Computed values

intermetallic IrAl₅ (I4/mcm)
functional: r2SCAN
bulk modulus: 119 GPa

Y₄₀O₆₀ glass, C at the O position, mean across sites
functional: HSE06
remark: this method failed its lab check; a learned potential made the glass
effective correlation energy U (charge +1): 0.50 eV
effective correlation energy U (charge 0): 0.05 eV
effective correlation energy U (charge -1): 0.12 eV

Sc₅Ga₂Ge (scandium gallium germanide) (I4/mcm)
functional: r2SCAN
density: 4.44 g/cm³

C8H4N2S2 (P21/c), at 6 GPa
functional: r2SCAN+D3(BJ)
calculated smallest direct gap: 2.784 eV

Bi2NiO6 (Pnnm)
functional: HSE06
electronic permittivity: 6.47
refractive index: 2.54
birefringence: 0.157
reflectance below the gap: 0.190
electronic polarisability: 18.3 Å³ per formula unit

intermetallic Sc₃Ni₈Rh (R3m)
functional: r2SCAN
resistivity times mean free path along worst axis: 25.3 ×10⁻¹⁶ Ω m²
spin polarisation of current: 22 %

SrAu₂O₄ (strontium gold oxide) (I4₁/a), Gd at the Sr position
functional: r2SCAN with HSE06 band edges
remark: further charges may be stable
unpaired electrons outside 4f shells (charge +1): 0.00
unpaired electrons outside 4f shells (charge 0): 1

Lu1 Mo1 Na2 O8 P1 (Ibca), N at the O position, 16f (0.04, 0.13, 0.77)
functional: r2SCAN with HSE06 band edges
remark: further charges may be stable
transition level above valence band (+3/+2): 1.50 eV
transition level below conduction band (+3/+2): 4.21 eV
transition level above valence band (+2/+1): 1.62 eV
transition level below conduction band (+2/+1): 4.09 eV
transition level above valence band (+1/0): 2.29 eV
transition level below conduction band (+1/0): 3.42 eV